Calculated properties

Cu3ZnCr8Se16 (R3m) by r²SCAN → mean onsite force constant of the copper atoms 84 N/m, mean onsite force constant of the zinc atoms 98 N/m, mean onsite force constant of the chromium atoms 150 N/m, mean onsite force constant of the selenium atoms 132 N/m
tetragonal Au2 Co1 Sc3 (P4/mmm, tetragonal) by r²SCAN → DOS at EF with SOC 0.53 per eV per atom